Computed values

monoclinic HfO2 (P21/c), Sc on Hf's site next to Ti on Hf's site by PBE0 (remark: the host may rearrange around Sc_Hf(+1)) → binding energy (positive if they attract) (Sc_Hf(+1) + Ti_Hf(+1) → Sc_Hf–Ti_Hf(+2)) 0.02 eV